cobalt aluminum germanide (Co6AlGe) (P4/mmm)
functional: r2SCAN
imaginary part of the interband dielectric function at 3 eV: 12
imaginary part of the interband dielectric function at 5 eV: 6.9

Y-Mn-Ir compound YMnIr (Imma)
functional: r2SCAN
imaginary part of the interband dielectric function at 0.5 eV: 48
imaginary part of the interband dielectric function at 0.75 eV: 36
imaginary part of the interband dielectric function at 1 eV: 36
imaginary part of the interband dielectric function at 1.25 eV: 32
imaginary part of the interband dielectric function at 1.5 eV: 25
imaginary part of the interband dielectric function at 2 eV: 20

AlGa2PtSc3Ge2 (Amm2)
functional: r2SCAN
imaginary part of the interband dielectric function at 3 eV: 18
imaginary part of the interband dielectric function at 5 eV: 9.5

Lu-Ni compound LuNi (Pnma)
functional: r2SCAN
imaginary part of the interband dielectric function at 3 eV: 13
imaginary part of the interband dielectric function at 5 eV: 4.5

Ba-In-Al compound BaIn3Al (I4mm)
functional: r2SCAN
imaginary part of the interband dielectric function at 0.5 eV: 46
imaginary part of the interband dielectric function at 0.75 eV: 28
imaginary part of the interband dielectric function at 1 eV: 20
imaginary part of the interband dielectric function at 1.25 eV: 26
imaginary part of the interband dielectric function at 1.5 eV: 31
imaginary part of the interband dielectric function at 2 eV: 27

CeRuAl (Pnma)
functional: r2SCAN
imaginary part of the interband dielectric function at 0.5 eV: 63
imaginary part of the interband dielectric function at 0.75 eV: 50
imaginary part of the interband dielectric function at 1 eV: 35
imaginary part of the interband dielectric function at 1.25 eV: 30
imaginary part of the interband dielectric function at 1.5 eV: 30
imaginary part of the interband dielectric function at 2 eV: 32

Li-Ag-In compound Li2AgIn8 (P4/mmm)
functional: r2SCAN
imaginary part of the interband dielectric function at 3 eV: 6.7
imaginary part of the interband dielectric function at 5 eV: 2.1

Ta-Cr-Ru compound Ta4CrRu3 (P4/mmm)
functional: r2SCAN
imaginary part of the interband dielectric function at 3 eV: 22
imaginary part of the interband dielectric function at 5 eV: 14

La3CuAl3 (C2/m)
functional: r2SCAN
imaginary part of the interband dielectric function at 0.5 eV: 75
imaginary part of the interband dielectric function at 0.75 eV: 49
imaginary part of the interband dielectric function at 1 eV: 35
imaginary part of the interband dielectric function at 1.25 eV: 30
imaginary part of the interband dielectric function at 1.5 eV: 29
imaginary part of the interband dielectric function at 2 eV: 24

CdHgTeS (R3m)
functional: r2SCAN+rVV10
imaginary part of the interband dielectric function at 3 eV: 6.8
imaginary part of the interband dielectric function at 5 eV: 7.3

Mg-Ni-In compound MgNi6In5 (Immm)
functional: r2SCAN
imaginary part of the interband dielectric function at 3 eV: 8.2
imaginary part of the interband dielectric function at 5 eV: 13

AuAg2AsSe4 (I-4)
functional: r2SCAN+rVV10
imaginary part of the interband dielectric function at 0.5 eV: 9.3
imaginary part of the interband dielectric function at 0.75 eV: 17
imaginary part of the interband dielectric function at 1 eV: 17
imaginary part of the interband dielectric function at 1.25 eV: 8.5
imaginary part of the interband dielectric function at 1.5 eV: 5.0
imaginary part of the interband dielectric function at 2 eV: 3.9

Ag-Ga-Al compound Ag6Ga5Al (C2/m)
functional: r2SCAN
imaginary part of the interband dielectric function at 0.5 eV: 90
imaginary part of the interband dielectric function at 0.75 eV: 54
imaginary part of the interband dielectric function at 1 eV: 33
imaginary part of the interband dielectric function at 1.25 eV: 23
imaginary part of the interband dielectric function at 1.5 eV: 18
imaginary part of the interband dielectric function at 2 eV: 18

MgAg4Sn (Cmmm)
functional: r2SCAN
imaginary part of the interband dielectric function at 3 eV: 9.7
imaginary part of the interband dielectric function at 5 eV: 3.2

cerium scandium silicide (CeScSi) (I4/mmm)
functional: r2SCAN
imaginary part of the interband dielectric function at 3 eV: 12
imaginary part of the interband dielectric function at 5 eV: 8.5

Ba3La3ScTe8 (R-3m)
functional: r2SCAN+rVV10
imaginary part of the interband dielectric function at 0.5 eV: 5.4
imaginary part of the interband dielectric function at 0.75 eV: 1.9
imaginary part of the interband dielectric function at 1 eV: 0.50
imaginary part of the interband dielectric function at 1.25 eV: 0.50
imaginary part of the interband dielectric function at 1.5 eV: 1.3
imaginary part of the interband dielectric function at 2 eV: 0.81